formula; space group; case; functional; result
cubic As4 Sn3; P-43m, #215; temperature: 300; r2SCAN+rVV10; "phonon thermal conductivity κph in the direction where it is highest, from the Boltzmann equation with r2SCAN at 300 K 9.51 W/(m K); direction-averaged phonon thermal conductivity of the isotopically pure crystal at 300 K from the Boltzmann transport equation with r2SCAN 9.87 W/(m K); 4ph scattering rate Γ_4ph normalised by the total rate for heat-carrying modes at 300 K (BTE with r2SCAN force constants) 9.0 %; thermal-conductivity-weighted median phonon mean free path at 300 K from r2SCAN BTE calculations 63.9 nm; κL along a at 300 K (BTE, r2SCAN) 9.51 W/(m K); lattice thermal cond. κ_latt ∥ b (T = 300 K, r2SCAN, Boltzmann eq.) 9.51 W/(m K)"
Ca2OS; Pmmn; -; r2SCAN; phonon thermal conductivity κph in the direction where it is highest, from the Boltzmann equation with r2SCAN at 300 K 8.62 W/(m K)
chalcopyrite LiGaTe2; I-42d; -; r2SCAN; phonon thermal conductivity κph in the direction where it is highest, from the Boltzmann equation with r2SCAN at 300 K 8.18 W/(m K)
monoclinic Ga1 Ge4 In1 Na2; Cc, #9; temperature: 300; r2SCAN; "phonon thermal conductivity κph in the direction where it is highest, from the Boltzmann equation with r2SCAN at 300 K 1.56 W/(m K); direction-averaged phonon thermal conductivity of the isotopically pure crystal at 300 K from the Boltzmann transport equation with r2SCAN 1.39 W/(m K); 4ph scattering rate Γ_4ph normalised by the total rate for heat-carrying modes at 300 K (BTE with r2SCAN force constants) 13.9 %; thermal-conductivity-weighted median phonon mean free path at 300 K from r2SCAN BTE calculations 43.2 nm; κL along a at 300 K (BTE, r2SCAN) 1.49 W/(m K); lattice thermal cond. κ_latt ∥ b (T = 300 K, r2SCAN, Boltzmann eq.) 1.28 W/(m K)"